We ran r²SCAN on ThMg2 (Fd-3m) and found that its free-carrier plasma frequency is 3.7 eV, its root-mean-square Fermi velocity is 0.41 ×10⁶ m/s, its sum of the spin-up and spin-down DOS at the Fermi energy is 0.79 per eV per atom, its EPC constant λ is 0.66, its transport electron-phonon coupling constant is 0.65 and its phonon energy at 50% of the integrated transport EPC strength λ_tr is 6.5 meV.
When Sr₃Rh₈B₆ (Fmmm) is calculated with r²SCAN, the free-carrier plasma frequency is 3.3 eV, the root-mean-square Fermi velocity is 0.47 ×10⁶ m/s, the logarithmic average phonon frequency ω_log is 27 meV, the λ-weighted rms phonon frequency √⟨ω²⟩ is 38 meV, the EPC constant λ × second moment of the phonon energy ⟨ω²⟩ is 420 meV² and the energy below which phonons contribute 50% of the EPC constant λ is 23 meV.
When C11b Zr₂Pd is calculated with r²SCAN, the free-carrier plasma frequency is 4.6 eV, the root-mean-square Fermi velocity is 0.52 ×10⁶ m/s, the sum of the spin-up and spin-down DOS at the Fermi energy is 0.60 per eV per atom, the EPC constant λ is 0.42, the transport electron-phonon coupling constant is 0.39 and the phonon energy at 50% of the integrated transport EPC strength λ_tr is 10 meV.
When beta-zirconium monosilicide (Cmcm) is calculated with r²SCAN, the plasma frequency along the a axis is 3.4 eV, the b-axis plasma energy is 3.6 eV and the plasma energy along the c axis is 4.0 eV.